| crystal | space group | system | theory | remark | binding energy Eb of the defect pair (negative for attraction) [eV] |
|---|---|---|---|---|---|
| In₇ZrS₈ | Cm | far pair | r2SCAN meta-GGA | doubtful: the reference from which the result counts may be unsound | -1.142 |
| Al₄Sc₄SO₁₁ | P1 | middle pair | r2SCAN+D3(BJ) | - | -0.678 |
| AlGa₇SiAs₇ | P1 | close pair | SOGGA | doubtful: it includes the strain energy of another functional's geometry | 0.002 |